Computed values

## Ca3In12Sn (P4/mmm)
r2SCAN meta-GGA results
unscreened Drude plasma energy: 5.44 eV
smallest principal Drude plasma energy ħω_p: 4.28 eV
ħω of the lowest plasmon: 11.49 eV
plasmonic quality factor −ε1/ε2 at 633 nm: 2.0
opaque-surface solar absorptance α_sol: 15 %
luminous transmittance of a 10 nm thick film: 20 %

## Al3Pt4Zr2 (Cmce, no. 64)
r2SCAN meta-GGA results
unscreened Drude plasma energy: 2.50 eV
smallest principal Drude plasma energy ħω_p: 2.43 eV
ħω of the lowest plasmon: 18.40 eV
plasmonic quality factor −ε1/ε2 at 633 nm: 0.03
opaque-surface solar absorptance α_sol: 46 %
luminous transmittance of a 10 nm thick film: 28 %

## Zn4AuCu4 (I4/mmm, no. 139)
r2SCAN meta-GGA results
unscreened Drude plasma energy: 8.83 eV
smallest principal Drude plasma energy ħω_p: 8.76 eV
ħω of the lowest plasmon: 11.10 eV
plasmonic quality factor −ε1/ε2 at 633 nm: 2.5
opaque-surface solar absorptance α_sol: 18 %
luminous transmittance of a 10 nm thick film: 38 %

## BiAgYb (P6_3mc, no. 186)
r²SCAN+rVV10 results
unscreened Drude plasma energy: 1.64 eV
smallest principal Drude plasma energy ħω_p: 1.20 eV
ħω of the lowest plasmon: 12.02 eV
opaque-surface solar absorptance α_sol: 55 %
luminous transmittance of a 10 nm thick film: 28 %
width of the hyperbolic frequency range: 0.00 eV

## LiPd (P-6m2)
r2SCAN meta-GGA results
unscreened Drude plasma energy: 6.31 eV
smallest principal Drude plasma energy ħω_p: 3.51 eV
ħω of the lowest plasmon: 7.57 eV
plasmonic quality factor −ε1/ε2 at 633 nm: 0.57
opaque-surface solar absorptance α_sol: 37 %

## AlAgLa4 (P2_1/m, no. 11)
r2SCAN meta-GGA results
unscreened Drude plasma energy: 2.38 eV
smallest principal Drude plasma energy ħω_p: 2.18 eV
ħω of the lowest plasmon: 11.18 eV
plasmonic quality factor −ε1/ε2 at 633 nm: 0.45
opaque-surface solar absorptance α_sol: 36 %
luminous transmittance of a 10 nm thick film: 24 %

## Sn4ZnPd3La2 (P-4m2, no. 115)
r2SCAN meta-GGA results
unscreened Drude plasma energy: 4.57 eV
smallest principal Drude plasma energy ħω_p: 3.41 eV
ħω of the lowest plasmon: 12.54 eV
plasmonic quality factor −ε1/ε2 at 633 nm: 0.12
opaque-surface solar absorptance α_sol: 44 %
luminous transmittance of a 10 nm thick film: 31 %

## PbTl3Li4 (I4/mmm, no. 139)
r2SCAN meta-GGA results
unscreened Drude plasma energy: 7.37 eV
smallest principal Drude plasma energy ħω_p: 6.87 eV
ħω of the lowest plasmon: 10.68 eV
plasmonic quality factor −ε1/ε2 at 633 nm: 5.7
opaque-surface solar absorptance α_sol: 8 %
luminous transmittance of a 10 nm thick film: 37 %

## Pt5Pd6Hf (Immm, no. 71)
r2SCAN meta-GGA results
unscreened Drude plasma energy: 3.76 eV
smallest principal Drude plasma energy ħω_p: 3.33 eV
plasmonic quality factor −ε1/ε2 at 633 nm: 0.54
opaque-surface solar absorptance α_sol: 30 %
luminous transmittance of a 10 nm thick film: 20 %
width of the hyperbolic frequency range: 0.00 eV

## Al3ScYSi2 (Cm, no. 8)
r2SCAN meta-GGA results
unscreened Drude plasma energy: 4.30 eV
smallest principal Drude plasma energy ħω_p: 3.90 eV
ħω of the lowest plasmon: 15.80 eV
opaque-surface solar absorptance α_sol: 41 %
luminous transmittance of a 10 nm thick film: 17 %
width of the hyperbolic frequency range: 0.00 eV

## CuZr3S (Cmcm, no. 63)
r2SCAN meta-GGA results
unscreened Drude plasma energy: 2.73 eV
smallest principal Drude plasma energy ħω_p: 2.16 eV
ħω of the lowest plasmon: 17.64 eV
plasmonic quality factor −ε1/ε2 at 633 nm: 0.03
opaque-surface solar absorptance α_sol: 45 %
luminous transmittance of a 10 nm thick film: 27 %

## Al2Pd3Y (P6_3/mmc, no. 194)
r2SCAN meta-GGA results
unscreened Drude plasma energy: 5.16 eV
smallest principal Drude plasma energy ħω_p: 4.32 eV
ħω of the lowest plasmon: 14.20 eV
plasmonic quality factor −ε1/ε2 at 633 nm: 0.29
opaque-surface solar absorptance α_sol: 36 %
luminous transmittance of a 10 nm thick film: 41 %

## Pt2SmSi2 (P4/nmm, no. 129)
r2SCAN meta-GGA results
unscreened Drude plasma energy: 4.98 eV
smallest principal Drude plasma energy ħω_p: 3.58 eV
ħω of the lowest plasmon: 18.36 eV
plasmonic quality factor −ε1/ε2 at 633 nm: 0.20
opaque-surface solar absorptance α_sol: 44 %
luminous transmittance of a 10 nm thick film: 40 %

## AgNi2Sc (P4/mmm, no. 123)
r2SCAN meta-GGA results
unscreened Drude plasma energy: 2.82 eV
smallest principal Drude plasma energy ħω_p: 2.20 eV
ħω of the lowest plasmon: 11.72 eV
plasmonic quality factor −ε1/ε2 at 633 nm: 0.06
opaque-surface solar absorptance α_sol: 38 %
luminous transmittance of a 10 nm thick film: 15 %

## Ru2GaGe (Fm-3m)
r2SCAN meta-GGA results
unscreened Drude plasma energy: 7.10 eV
ħω of the lowest plasmon: 1.68 eV
width of the transparent region above the plasmon frequency: 0.00 eV
opaque-surface solar absorptance α_sol: 40 %
luminous transmittance of a 10 nm thick film: 33 %
mean interband ε″ (800–2500 nm): 4.6

## Zr2TiIr2 (Immm)
r2SCAN meta-GGA results
unscreened Drude plasma energy: 3.78 eV
smallest principal Drude plasma energy ħω_p: 3.69 eV
ħω of the lowest plasmon: 15.16 eV
opaque-surface solar absorptance α_sol: 42 %
luminous transmittance of a 10 nm thick film: 19 %
width of the hyperbolic frequency range: 0.00 eV

## Al3CoSc3Si2 (P-62m, no. 189)
r2SCAN meta-GGA results
unscreened Drude plasma energy: 2.89 eV
smallest principal Drude plasma energy ħω_p: 2.80 eV
ħω of the lowest plasmon: 16.31 eV
opaque-surface solar absorptance α_sol: 49 %
luminous transmittance of a 10 nm thick film: 20 %
width of the hyperbolic frequency range: 0.00 eV

## SnRh2Ca2 (P4/mbm, no. 127)
r2SCAN meta-GGA results
unscreened Drude plasma energy: 3.24 eV
smallest principal Drude plasma energy ħω_p: 3.08 eV
ħω of the lowest plasmon: 5.82 eV
opaque-surface solar absorptance α_sol: 47 %
luminous transmittance of a 10 nm thick film: 25 %
width of the hyperbolic frequency range: 0.00 eV

## Zn2Cu5Ni2 (Cm, no. 8)
r2SCAN meta-GGA results
unscreened Drude plasma energy: 6.51 eV
smallest principal Drude plasma energy ħω_p: 5.41 eV
ħω of the lowest plasmon: 10.88 eV
plasmonic quality factor −ε1/ε2 at 633 nm: 0.69
opaque-surface solar absorptance α_sol: 29 %
luminous transmittance of a 10 nm thick film: 27 %

## Ti4C3N (R-3m)
r2SCAN meta-GGA results
unscreened Drude plasma energy: 4.42 eV
smallest principal Drude plasma energy ħω_p: 3.50 eV
ħω of the lowest plasmon: 12.18 eV
opaque-surface solar absorptance α_sol: 52 %
luminous transmittance of a 10 nm thick film: 30 %
width of the hyperbolic frequency range: 0.00 eV

## Sc6C2O3N (C2/m, no. 12)
r2SCAN meta-GGA results
unscreened Drude plasma energy: 3.93 eV
smallest principal Drude plasma energy ħω_p: 3.78 eV
ħω of the lowest plasmon: 1.36 eV
width of the transparent region above the plasmon frequency: 0.39 eV
opaque-surface solar absorptance α_sol: 62 %
luminous transmittance of a 10 nm thick film: 64 %

## AuNb2Ta6 (C2/m, no. 12)
r2SCAN meta-GGA results
unscreened Drude plasma energy: 3.59 eV
smallest principal Drude plasma energy ħω_p: 3.34 eV
ħω of the lowest plasmon: 21.33 eV
plasmonic quality factor −ε1/ε2 at 633 nm: 0.43
opaque-surface solar absorptance α_sol: 33 %
luminous transmittance of a 10 nm thick film: 20 %

## Ir3Co (P6_3/mmc, no. 194)
r2SCAN meta-GGA results
unscreened Drude plasma energy: 5.65 eV
plasmonic quality factor −ε1/ε2 at 633 nm: 0.26
opaque-surface solar absorptance α_sol: 29 %
luminous transmittance of a 10 nm thick film: 10 %
width of the hyperbolic frequency range: 0.00 eV
mean interband ε″ (800–2500 nm): 67

## ZnMg11Ca (C2/m, no. 12)
r2SCAN meta-GGA results
unscreened Drude plasma energy: 4.89 eV
smallest principal Drude plasma energy ħω_p: 4.60 eV
ħω of the lowest plasmon: 10.71 eV
plasmonic quality factor −ε1/ε2 at 633 nm: 1.8
opaque-surface solar absorptance α_sol: 16 %
luminous transmittance of a 10 nm thick film: 23 %

## PdRhNiTa (Pmmm, no. 47)
r2SCAN meta-GGA results
unscreened Drude plasma energy: 2.94 eV
smallest principal Drude plasma energy ħω_p: 2.79 eV
ħω of the lowest plasmon: 9.37 eV
opaque-surface solar absorptance α_sol: 40 %
luminous transmittance of a 10 nm thick film: 9 %
width of the hyperbolic frequency range: 0.00 eV

## MoZrP (Pnma, no. 62)
r2SCAN meta-GGA results
unscreened Drude plasma energy: 4.01 eV
smallest principal Drude plasma energy ħω_p: 3.11 eV
ħω of the lowest plasmon: 20.64 eV
opaque-surface solar absorptance α_sol: 41 %
luminous transmittance of a 10 nm thick film: 22 %
width of the hyperbolic frequency range: 0.00 eV

## V2Ni6Rh (C2/m)
r2SCAN meta-GGA results
unscreened Drude plasma energy: 2.90 eV
smallest principal Drude plasma energy ħω_p: 2.68 eV
ħω of the lowest plasmon: 11.21 eV
plasmonic quality factor −ε1/ε2 at 633 nm: 0.15
opaque-surface solar absorptance α_sol: 31 %
luminous transmittance of a 10 nm thick film: 9 %

## In6CuSr (P4/mmm, no. 123)
r2SCAN meta-GGA results
unscreened Drude plasma energy: 4.86 eV
smallest principal Drude plasma energy ħω_p: 3.96 eV
ħω of the lowest plasmon: 11.14 eV
plasmonic quality factor −ε1/ε2 at 633 nm: 0.34
opaque-surface solar absorptance α_sol: 32 %
luminous transmittance of a 10 nm thick film: 17 %

## Ga3RhLa2 (Cm, no. 8)
r2SCAN meta-GGA results
unscreened Drude plasma energy: 3.10 eV
smallest principal Drude plasma energy ħω_p: 2.28 eV
ħω of the lowest plasmon: 13.09 eV
plasmonic quality factor −ε1/ε2 at 633 nm: 0.08
opaque-surface solar absorptance α_sol: 41 %
luminous transmittance of a 10 nm thick film: 25 %

## AuCo8 (I4/mmm, no. 139)
r2SCAN meta-GGA results
unscreened Drude plasma energy: 6.43 eV
smallest principal Drude plasma energy ħω_p: 6.26 eV
plasmonic quality factor −ε1/ε2 at 633 nm: 0.57
opaque-surface solar absorptance α_sol: 28 %
luminous transmittance of a 10 nm thick film: 21 %
width of the hyperbolic frequency range: 0.00 eV

## Ta4CS5 (C2/m, no. 12)
r2SCAN meta-GGA results
unscreened Drude plasma energy: 2.90 eV
smallest principal Drude plasma energy ħω_p: 0.64 eV
ħω of the lowest plasmon: 22.02 eV
opaque-surface solar absorptance α_sol: 55 %
luminous transmittance of a 10 nm thick film: 27 %
width of the hyperbolic frequency range: 0.60 eV

## SnAgCu (Immm, no. 71)
r2SCAN meta-GGA results
unscreened Drude plasma energy: 7.07 eV
smallest principal Drude plasma energy ħω_p: 6.69 eV
ħω of the lowest plasmon: 11.19 eV
plasmonic quality factor −ε1/ε2 at 633 nm: 2.1
opaque-surface solar absorptance α_sol: 21 %
luminous transmittance of a 10 nm thick film: 34 %